First-principles data

| compound | symmetry | method | result |
|---|---|---|---|
| LuAg₂ | I4/mmm | r2SCAN+D3 | unit cell volume 117.8 Å³; number of formula units Z 2 |
| Ti₆CuAlGa | P6̄ | HSE12 | unit cell volume 144.1 Å³; number of atoms in the cell 9 |